compound	space group	theory	result
CoPt2Cu	P4/mmm	r2SCAN	Co-site μ_spin magnitude (incl. SOC) 2.22 μB; Pt-site μ_spin magnitude (incl. SOC) 0.27 μB; total spin magnetic moment with spin-orbit coupling 2.64 μB per formula unit
Ca8AsP3Br4	R-3m	r2SCAN+rVV10	n(As 4s) per atom summed over filled states 1.8; VBM-referenced center of mass of the occupied As 4s partial DOS -9.02 eV; n(As 4p) per atom summed over filled states 5.0; VBM-referenced center of mass of the occupied As 4p partial DOS -0.78 eV; n(P 3p) per atom summed over filled states 5.0; VBM-referenced center of mass of the occupied P 3p partial DOS -0.90 eV
PdSi3As2	P1	r2SCAN	ε_1 at 633 nm 18; imaginary permittivity ε″ at 633 nm 21
K3CrRh2Se6	C2/m	r2SCAN	avg. spin mag. moment per Cr (own + induced) 3 μB